## ordered K0.875Na0.125NbO2F2 (Pm, no. 6)
r2SCANh results
formation energy: -3.12 eV/atom

## Mg-Ni-Ag-In compound MgNiAgIn (F-43m, no. 216)
DFT (r2SCAN) results
formation energy: -0.12 eV/atom

## niobium indium boride Nb2InB (P6_3/mmc, no. 194)
DFT (r2SCAN) results
formation energy: -0.47 eV/atom

## Li2PrTbO2Se2 (P4mm, no. 99)
DFT (r2SCAN) results
formation energy: -2.62 eV/atom

## thallium lead iodide Tl2PbI4 (C2/m, no. 12)
AM05 results
formation energy: -0.82 eV/atom

## cubanite (CuFe2S3)
vdW-DF3-opt2 results
formation energy: -0.42 eV/atom

## iron hafnium zirconium sulfide FeHfZrS5 (Pc, no. 7)
r2SCAN+rVV10 results
formation energy: -1.47 eV/atom

## Ag8Hg3AuGe4Te8S8 (P1, no. 1)
r2SCAN+rVV10 results
formation energy: -0.15 eV/atom

## chromium nickel germanide CrNi6Ge (P4/mmm, no. 123)
AM05 results
remark: doubtful: it includes the strain energy of another functional's geometry
formation energy: -0.17 eV/atom

## LaCoNi2 (R-3m)
DFT (r2SCAN) results
formation energy: -0.17 eV/atom

## Ca3TeO6 (R-3)
DFT (r2SCAN) results
formation energy: -2.62 eV/atom

## potassium lithium titanium sulfide KLi3TiS4 (P-43m, no. 215)
DFT (PBEsol) results
formation energy: -1.36 eV/atom

## AlB3N3As (Pm)
hybrid DFT (HSE06) results
remark: doubtful: it includes the strain energy of another functional's geometry
formation energy: -0.57 eV/atom

## 3R-AgInO2
RPA@r2SCAN results
formation energy: -1.24 eV/atom

## Ho3Os4Si13 (Pm-3n)
DFT (r2SCAN) results
formation energy: -0.46 eV/atom

## TaWO3F3 (R3m, no. 160)
DFT (r2SCAN) results
formation energy: -2.82 eV/atom

## PtAsS (Pca2_1, no. 29)
DFT (r2SCAN) results
formation energy: -0.44 eV/atom

## La-Fe-Ga compound LaFe2Ga2 (I4/mmm, no. 139)
r2SCAN+rVV10 results
formation energy: -0.24 eV/atom

## RbLuGeTeO7 (Ima2, no. 46)
DFT (PBEsol) results
formation energy: -1.94 eV/atom

## Ca-Ag-Al compound Ca3Ag2Al (P4/mmm, no. 123)
MACE-MPA-0 (machine-learned potential) results
formation energy: -0.29 eV/atom

## rubidium lead bromide RbPbBr3 (Pnma, no. 62)
r2SCAN+rVV10 results
formation energy: -1.46 eV/atom

## BaLaNi2P2 (P-3m1)
DFT (r2SCAN) results
formation energy: -1.08 eV/atom

## potassium plutonium chloride K2Pu3Cl8 (C2/m, no. 12)
r2SCAN+rVV10 results
formation energy: -2.26 eV/atom

## CrV(P2O7)2 (P1, no. 1)
r2SCAN+U results
formation energy: -2.39 eV/atom

## C12H28N6NiO6 (P-1)
r2SCAN+rVV10 results
formation energy: -0.26 eV/atom

## Rb2SiSe3 (P-1)
MACE-MPA-0 (machine-learned potential) results
remark: doubtful
formation energy: -0.99 eV/atom

## Fe-Pd compound Fe3Pd2 (P4/mmm, no. 123)
DFT (r2SCAN) results
formation energy: -0.09 eV/atom

## barium magnesium fluoride BaMg2F6 (P4/mmm, no. 123)
DFT (r2SCAN) results
formation energy: -3.92 eV/atom

## Sn2Cr3Te8 (C2/m)
DFT (PBEsol) results
formation energy: -0.14 eV/atom

## scheelite LiYF4
HSEsol results
formation energy: -3.97 eV/atom

## cubic double perovskite Sr2CrNbO6
r2SCAN+U results
formation energy: -3.13 eV/atom

## lanthanum gallium bismuth antimonide LaGaBiSb (C222_1, no. 20)
r2SCAN+rVV10 results
formation energy: -0.77 eV/atom